Q: What does r2SCAN shifted to the HSE06 gap give for Na10SrSi12 (I-43m)?
A: The n∞ is 3.37, the ion-clamped dielectric constant is 11.3, the 589 nm refractive index is 4.17, the lowest photon energy with direct absorption coefficient α_dir ≥ 1 μm⁻¹ is 1.52 eV, the calculated offset of the absorption onset above the band gap is 0.16 eV and the lowest photon energy with direct absorption coefficient α_dir ≥ 10 μm⁻¹ is 1.80 eV.

Q: What does DFT-PBEsol give for Ca2AsN3 (Cmc21) (remark: doubtful)?
A: The electron effective mass m* is 0.40 m_e.